Calculated properties

PBE+U run on inverse spinel FeGa₂O₄ (space group Imma, No. 74) finished: volume of the unit cell = 304.4 Å³, number of formula units Z = 4
r2SCAN-L run on BaPdO₃ (space group C2/m, No. 12) finished: volume of the unit cell (20 atoms) = 299.8 Å³, volume per atom = 14.99 Å³